Calculated properties

1. Pb3HgSTe3 [Pm, monoclinic]: HSE06 unit cell volume (Z = 1) 305.2 Å³, volume per atom 38.15 Å³
2. GaCmO3 [Pnma, orthorhombic]: r²SCAN cell volume 230.4 Å³, number of atoms in the cell 20
3. CsLiMgS2 [C2/m]: PBEsol unit cell volume 488.0 Å³, number of formula units Z 4
4. Hf3ZrO8 [I-42m, tetragonal]: PBEsol cell volume V 262.7 Å³, number of formula units Z 2, volume per atom 10.94 Å³
5. Ga2I3 [R-3, rhombohedral]: r2SCAN+rVV10 conventional cell volume (hexagonal axes) 1122 Å³, number of atoms in the cell 30, volume per atom 37.41 Å³
6. K2Tl2HgBr6 [C2/m]: r2SCAN+rVV10 cell volume V (Z = 2) 776.2 Å³
7. scacchite (manganese chloride): PBEsol cell volume V (hexagonal axes, Z = 3) 212.0 Å³
8. SrCaMn4P4 [Cmmm]: HSE06 (remark: doubtful) conventional cell volume 418.9 Å³, number of atoms in the cell 20